| formula | symmetry | functional | vibrational entropy (50 K) [J/(mol K)] | vibrational entropy (100 K) [J/(mol K)] | vibrational entropy (200 K) [J/(mol K)] | vibrational entropy (298 K) [J/(mol K)] | vibrational entropy (600 K) [J/(mol K)] | vibrational entropy (1000 K) [J/(mol K)] | observed |
|---|---|---|---|---|---|---|---|---|---|
| Zn4TeSe2S | I-42m | r2SCAN meta-GGA | 36.8 | 104.0 | 211.2 | 284.8 | 419.2 | 520.8 | - |
| CdMgS2 | Pna2_1, orthorhombic | r2SCAN meta-GGA | 16.4 | 42.4 | 88.8 | 122.8 | 188.8 | 238.8 | - |
| low clinoenstatite MgSiO3 | - | r2SCAN meta-GGA | 1.5 | 10.0 | 37.0 | 65.0 | 131.5 | 190.0 | standard entropy 67.8 J/(mol K) (clinoenstatite, 298.15 K, calorimetry) |
| Ba6N2Te3 | R-3c, rhombohedral | r2SCAN+rVV10 | 98 | 224 | 387 | 491 | 679 | 817 | - |
| Y2AgF7 | R-3m | r2SCAN meta-GGA | 29 | 89 | 199 | 282 | 444 | 569 | - |
| Ti3ZrN4 | Pm-3m, cubic | r2SCAN meta-GGA | 3.2 | 24.8 | 83.2 | 138.4 | 258.4 | 355.2 | - |
| Ta2Te | P4/nmm, tetragonal | r2SCAN+rVV10 | 15.0 | 45.9 | 90.3 | 118.8 | 170.1 | 208.2 | - |
| ZnCoTiP3O12 | R3c, rhombohedral | r2SCAN+U | 22 | 76 | 196 | 301 | 544 | 752 | - |
| Al5Co4Mn | P4/mmm, tetragonal | r2SCAN meta-GGA | 5 | 38 | 132 | 211 | 372 | 496 | - |
| HfAg2Ba2Se5 | C2/m, monoclinic | r2SCAN+rVV10 | 82 | 196 | 349 | 444 | 616 | 743 | - |
| Ca2SF2 | P-3m1, trigonal | r2SCAN meta-GGA | 5.0 | 28.5 | 83.5 | 126.0 | 208.5 | 271.0 | - |
| MnCs2O4 | Pnma, orthorhombic | r2SCAN+U | 45.5 | 101.5 | 178.5 | 231.7 | 338.1 | 422.8 | - |